Calculated properties

formula; symmetry; case; theory; result
BaSi6N8O; Imm2; -3.6% biaxial strain in the (001) plane; DFT (r2SCAN); "energy relative to the unstrained cell 45.17 meV/atom; mean in-plane stress, positive in tension -17.50 GPa"
CB₄Cl₆O; R3m, rhombohedral; applied [11-20]–[0001] shear of +1.5%; PET-OMAD-S+D3(BJ) (machine-learned potential); "energy relative to the unstrained cell -0.033 meV/atom; shear stress 0.022 GPa"
Hf₅RhRu₄; P4/mmm, tetragonal; -2% isotropic strain within the (001) plane; PET-OMat-S (machine-learned potential); "energy relative to the unstrained cell 14.63 meV/atom; mean in-plane stress, positive in tension -6.612 GPa"
ordered Ge₀.₁₂₅Si₀.₈₇₅; P3m1, trigonal; -1% isotropic strain within the (10-10) plane; PET-OMAD-S (machine-learned potential); "energy relative to the unstrained cell 2.212 meV/atom; mean in-plane stress, positive in tension -1.773 GPa"
Co₂Cu₃NiAl₆; Pm, monoclinic; +4.5% [001] uniaxial strain; PET-OMat-S (machine-learned potential); "energy relative to the unstrained cell 13.05 meV/atom; uniaxial stress, positive in tension 6.828 GPa"
Si3GeSn2; I-4m2; +1% biaxial strain in the (001) plane; DFT (PBEsol); "energy relative to the unstrained cell 1.600 meV/atom; mean in-plane stress, positive in tension 1.102 GPa"
Si; Ia-3, cubic; +1.2% [111] uniaxial strain; DFT (r2SCAN); "energy relative to the unstrained cell 1.421 meV/atom; uniaxial stress, positive in tension 2.094 GPa"
YPd₂Al; P6₃/mmc, hexagonal; applied [11-20]–[1-100] shear of +2.25%; PET-OMAD-S (machine-learned potential); "energy relative to the unstrained cell 1.103 meV/atom; shear stress 0.862 GPa"
SnGeO4; Pmmm; +3% uniaxial strain along [100]; DFT (r2SCAN); "energy relative to the unstrained cell 10.00 meV/atom; uniaxial stress, positive in tension 9.727 GPa"
LiH₂I; P2₁/m, monoclinic; +1.5% isotropic strain within the (001) plane; r2SCAN+D3(BJ); "energy relative to the unstrained cell 0.399 meV/atom; mean in-plane stress, positive in tension 0.562 GPa"
YScIn₂N₄; P4mm, tetragonal; -3% axial strain along [001] at fixed cross-section; DFT (PBEsol); "energy relative to the unstrained cell 12.43 meV/atom; uniaxial stress, positive in tension -11.06 GPa"
MgCN₂; R-3m, rhombohedral; -0.5% isotropic strain within the (11-20) plane; SevenNet-0 (machine-learned potential); "energy relative to the unstrained cell 0.438 meV/atom; mean in-plane stress, positive in tension -1.258 GPa"
Pt₂Al; Pmma, orthorhombic; +3% isotropic strain within the (001) plane; PET-OMAD-S (machine-learned potential); "energy relative to the unstrained cell 27.61 meV/atom; mean in-plane stress, positive in tension 9.739 GPa"
Pb₂CdSnSe₂S₂; Pm, monoclinic; -1.6% isotropic strain within the (100) plane; SOGGA11; "energy relative to the unstrained cell 3.341 meV/atom; mean in-plane stress, positive in tension -1.186 GPa"
Sr₂AgAuBi₂; P-4m2, tetragonal; +2% [100] uniaxial strain; hybrid DFT (HSE06); "energy relative to the unstrained cell 1.666 meV/atom; uniaxial stress, positive in tension 0.858 GPa"
CoAuCu; P3m1, trigonal; +2% isotropic strain within the (11-20) plane; MACE-MPA-0 (machine-learned potential); "energy relative to the unstrained cell 7.453 meV/atom; mean in-plane stress, positive in tension 4.187 GPa"